First-principles data

hybrid DFT (HSE06) run on rhombohedral ZnAlAsS in R3m, zinc-site promethium (remark: further charges may be stable; 4f levels left out) finished: trap level E_t − E_v (+1/-1) = 2.23 eV, trap depth E_c − E_t (+1/-1) = 0.04 eV
DD-RSH-CAM run on orthorhombic Mg₃WN₄ in Pmn2₁, nitrogen vacancy, Wyckoff site 2a, x = 0, y = 0.14, z = 0.6 (remark: further charges may be stable) finished: trap level E_t − E_v (-1/-2) = 5.24 eV, trap depth E_c − E_t (-1/-2) = 0.33 eV
hybrid DFT (HSE06) run on β-La₂WO₆ in P2₁2₁2₁, lanthanum antisite on the tungsten site, Wyckoff site 4a, x = 0.04, y = 0.38, z = 0.13 (remark: further charges may be stable) finished: trap level E_t − E_v (+3/+1) = 1.41 eV, trap depth E_c − E_t (+3/+1) = 3.34 eV, trap level E_t − E_v (+1/-1) = 1.69 eV, trap depth E_c − E_t (+1/-1) = 3.06 eV, trap level E_t − E_v (-1/-3) = 1.96 eV, trap depth E_c − E_t (-1/-3) = 2.79 eV
hybrid DFT (HSE06) run on wurtzite GaN, pair made of gallium-site cadmium and gallium-site scandium finished: trap level E_t − E_v (0/-1) = 0.45 eV, trap depth E_c − E_t (0/-1) = 2.74 eV
hybrid DFT (HSE06) run on rhombohedral TlCd(NO₂)₃ in R3, oxygen vacancy, site 9b, x/a = 0.11, y/b = 0.38, z/c = 0.43 finished: trap level E_t − E_v (+1/0) = 1.76 eV, trap depth E_c − E_t (+1/0) = 2.10 eV, trap level E_t − E_v (0/-1) = 3.49 eV, trap depth E_c − E_t (0/-1) = 0.37 eV
hybrid DFT (HSE06) run on monoclinic MgTeO₄ in P2/c, oxygen-site fluorine, 4g (0.24, 0.12, 0.59) (remark: further charges may be stable) finished: trap level E_t − E_v (+1/-1) = 2.74 eV, trap depth E_c − E_t (+1/-1) = 0.88 eV
hybrid DFT (HSE06) run on MgHg3Te4 in P-43m, interstitial H finished: trap level E_t − E_v (+1/0) = 0.77 eV, trap depth E_c − E_t (+1/0) = 0.00 eV
hybrid DFT (HSE06) run on monoclinic Zn₂Si₂AsP₃ in C2, arsenic-site oxygen finished: trap level E_t − E_v (+1/-1) = 1.51 eV, trap depth E_c − E_t (+1/-1) = 0.39 eV
hybrid DFT (HSE06) run on HfZrO4 in P21, As on O's site, site 2a at 0.43 0.14 0.37 (remark: further charges may be stable) finished: trap level E_t − E_v (+3/+1) = 2.58 eV, trap depth E_c − E_t (+3/+1) = 3.15 eV, trap level E_t − E_v (+1/0) = 3.29 eV, trap depth E_c − E_t (+1/0) = 2.44 eV, trap level E_t − E_v (0/-1) = 3.32 eV, trap depth E_c − E_t (0/-1) = 2.42 eV
hybrid DFT (HSE06) run on stannite Cu₂CdSiTe₄ in I-42m, silicon-site aluminum finished: trap level E_t − E_v (0/-1) = 0.04 eV, trap depth E_c − E_t (0/-1) = 1.25 eV
hybrid DFT (HSE06) run on TbErAg2Se4 in Cmm2, Tb on Ag's site (remark: further charges may be stable; 4f levels left out) finished: trap level E_t − E_v (+2/+1) = 1.50 eV, trap depth E_c − E_t (+2/+1) = 0.32 eV
DD-RSH-CAM run on tetragonal Ba₂YTaO₆, oxygen-site nitrogen, Wyck. 4e, frac. coords [0, 0, 0.26] (remark: further charges may be stable) finished: trap level E_t − E_v (+3/+2) = 1.73 eV, trap depth E_c − E_t (+3/+2) = 4.59 eV, trap level E_t − E_v (+2/+1) = 2.54 eV, trap depth E_c − E_t (+2/+1) = 3.78 eV, trap level E_t − E_v (+1/0) = 2.56 eV, trap depth E_c − E_t (+1/0) = 3.76 eV